## AlCrP2O2N4 (space group P21/m), temperature: 300, grain: 20
r²SCAN results
remark: without scattering by spins
maximum directional lattice thermal conductivity at 300 K from the Boltzmann transport equation with r2SCAN: 89.99 W/(m K)
isotopically pure average lattice thermal conductivity at 300 K (r2SCAN, BTE): 63.07 W/(m K)
κ_lat along the a axis at 300 K from the phonon Boltzmann equation in r2SCAN: 37.53 W/(m K)
lattice thermal conductivity along the b axis at 300 K (BTE, r2SCAN): 89.99 W/(m K)
c-axis lattice thermal conductivity at 300 K from the Boltzmann transport equation with r2SCAN: 61.14 W/(m K)

## Al2GeSe (space group I-42d)
r²SCAN results
maximum directional lattice thermal conductivity at 300 K from the Boltzmann transport equation with r2SCAN: 23.03 W/(m K)
lattice thermal conductivity enhancement on isotopic purification at 300 K (r2SCAN): 6.39 %